First-principles data

Ti2Al (P63/mmc); DFT (r2SCAN); plasma frequency: 3.19 eV; rms Fermi velocity: 2.57 ×10⁵ m/s; resistivity times mean free path: 13.1 ×10⁻¹⁶ Ω m²; lowest plasma frequency: 2.85 eV; highest plasma frequency: 3.77 eV; resistivity times mean free path along best axis: 10.0 ×10⁻¹⁶ Ω m²